DFT results

cubic antiperovskite Ca₃OSn, at 300 kelvin / r²SCAN / wavenumber below which vibrational modes carry 50% of the heat current: 84 cm^-1 / wavenumber below which vibrational modes carry 90% of the heat current: 211 cm^-1
MgSnN2 (Pna21), Al on Sn's site / r2SCAN with HSE06 band edges (remark: further charges may be stable) / (-/0) CTL above the VBM: 0.67 eV / (-/0) CTL below the CBM: 1.60 eV
Ba2Co(BO3)2 (C2/m) / r2SCAN+U / elastic modulus c44: 11.6 GPa / elastic modulus c55: 22.6 GPa / elastic modulus c66: 65.0 GPa / elastic modulus c15: -7.8 GPa / elastic modulus c25: 10.5 GPa / elastic modulus c35: -2.3 GPa
Ba₃Ca₇Sr₂ (P2/m) / r²SCAN / magnetization: 0.019 T / spin polarization of the density of states at the Fermi level: 15 %